First-principles data

| compound | symmetry | theory | result |
|---|---|---|---|
| Cs1 Nb1 Te4 Tl2 | I-42m | HSE06 | cell volume V 661.8 Å³; number of formula units Z 2 |
| NaLiMnO3 | C2/m | r2SCAN+U | unit cell volume 223.2 Å³; number of formula units Z 4; volume per atom 9.300 Å³ |
| Ag1 La3 Zn2 | P-3m1 | PBEsol | volume of the unit cell (Z = 1) 153.9 Å³; volume per atom 25.66 Å³ |
| Fe2 Si1 V1 | Fm-3m | LDA | unit cell volume 167.7 Å³; number of atoms in the cell 16; volume per atom 10.48 Å³ |
| BaAlO(BO3) | P21/c | r²SCAN | cell volume 362.0 Å³; number of formula units Z 4; volume per atom 12.93 Å³ |
| half-Heusler HfPtGe | - | PBEsol | unit cell volume 228.4 Å³; number of atoms in the cell 12 |
| SrV2O5 | Pmmn | r2SCAN+U | unit cell volume 213.4 Å³; number of formula units Z 2; volume per atom 13.34 Å³ |
| Au1 Pd3 | Cmmm | r²SCAN | volume of the unit cell (8 atoms) 125.0 Å³ |
| perite PbBiO2Cl | - | PET-OMat-S+D3(BJ) (machine-learned potential) | unit-cell volume 392.3 Å³; number of atoms in the cell 20 |
| Al4 Cr3 | I4/mmm | PBEsol | volume of the unit cell 185.1 Å³; number of formula units Z 2; volume per atom 13.22 Å³ |
| As2 Ba1 Pd6 | P4/mmm | r²SCAN | volume of the unit cell 171.5 Å³; number of formula units Z 1; volume per atom 19.05 Å³ |
| F6 Ti1 V1 | R-3 | r2SCAN+rVV10 | unit cell volume (hexagonal axes) 304.6 Å³; number of formula units Z 3 |
| willemite-II Si3N4 | - | PBEsol | unit cell volume (Z = 4) 269.3 Å³ |
| LaAgTi2O6 | P4/mmm | MACE-MPA-0 (machine-learned potential) | unit-cell volume (10 atoms) 120.6 Å³ |
| Al1 Ba3 O1 | Pm-3m | MACE-MPA-0 (machine-learned potential) | unit cell volume 165.0 Å³; number of formula units Z 1; volume per atom 32.99 Å³ |
| In2 Pt6 Sb1 Sn1 | P-6m2 | SevenNet-0 (machine-learned potential) | unit-cell volume 196.7 Å³; number of atoms in the cell 10 |